calcium orthostannate (Ca2SnO4) (space group Pbam, #55) by HSE06 → magnetic moment 0.00 μB per formula unit